HSE06 hybrid DFT run on C9H14N2O6 (P21) finished: calculated band gap = 5.8 eV
r2SCAN+SOC run on tetragonal Al7PSb6 (I-4m2, tetragonal) finished: formation energy = -0.3 eV/atom
r2SCAN+rVV10 run on Fm-3m LaH2(111) on P41212 TeO2(110) (remark: this method failed a lab check: work of separation) finished: work of separation = 2.40 J/m²
r2SCAN meta-GGA run on hexagonal ordered Sn0.5Si0.5 (P6_3mc, hexagonal), (10-11) surface plane (remark: may be polar) finished: surface energy = 1.1 J/m2
r2SCAN meta-GGA run on tetragonal SrNiGa6 (P4/mmm, tetragonal) finished: interband ε2 (3 eV) = 21, interband ε2 (5 eV) = 6.8
HSE06 hybrid DFT run on triclinic CaLa5Si12ON21 (P1, triclinic) finished: magnetic moment = 0.0 μB/atom
r2SCAN+rVV10 run on tetragonal Cs2Cu2TiS4 (P4_2/mcm, tetragonal) finished: electron density of states mass = 0.86 m_e, effective density of conduction states at 300 K = 2e+19 per cm³, distance to the next conduction band = 0.03 eV, hole mass = 1.8 m_e, hole density of states mass = 2.4 m_e, effective density of valence states at 300 K = 9.4e+19 per cm³
r2SCAN meta-GGA run on monoclinic TiTaC (C2/m, monoclinic) finished: volume = 13 Å³/atom
DFT (PBEsol) run on monoclinic HfWO5 (Pm, monoclinic), (001) biaxial strain, ε = +1% (remark: doubtful) finished: electron effective mass = 0.94 m_e
r2SCAN with HSE06 band edges run on monoclinic gallia, oxygen interstitial (O_{i}) finished: transition level above valence band (-1/-2) = 3.16 eV, transition level below conduction band (-1/-2) = 1.02 eV
r2SCAN meta-GGA run on rhombohedral Ba2CaC6O6N6 (R-3, rhombohedral) finished: energy above hull = 0.0 meV/atom, cohesive energy = 6.03 eV/atom, density = 3.63 g/cm³
r2SCAN+rVV10 run on monoclinic NaOH (caustic soda) (P2_1/m, monoclinic), neutral oxygen vacancy (VO), under oxygen-rich conditions (remark: Another defect let the crystal relax to a form that is 4 meV per atom lower, so the crystal is unstable at 0 K, and these numbers are for the undistorted form) finished: unrelaxed formation energy = 5.00 eV, change of net moment = 0.0 μB